formula  symmetry  method  formation enthalpy [eV per atom]
KLi3I4  I-42m  DFT-r2SCAN  -1.42
NaLiCl2  Fd-3m  r2SCAN+rVV10  -2.12
YbIr3B2  P6/mmm  DFT-PBE  -0.59
ScAlN2  C2/m  DFT-PBEsol  -1.61